First-principles data

| crystal | symmetry | theory | molar heat capacity at constant volume at 298 K (harmonic, r²SCAN) [J/(mol K)] |
|---|---|---|---|
| ErCuSb₂ | P4/nmm | r2SCAN, harmonic, at constant volume | 97.2 |
| YNbB4 | P6/mmm | r2SCAN, harmonic, at constant volume | 97.8 |
| PrPdSb₂ | P4/nmm | r2SCAN+rVV10, harmonic, at constant volume | 97.2 |
| ZrZnGa2 | P4/mmm | r2SCAN, harmonic, at constant volume | 94.8 |
| La₃SnC | Pm3̄m | r2SCAN+rVV10, harmonic, at constant volume | 119.0 |
| LuCuSi | P6̄m2 | r2SCAN, harmonic, at constant volume | 69.3 |
| CsRb₂SiF₇ | P4/mbm | r2SCAN, harmonic, at constant volume | 228 |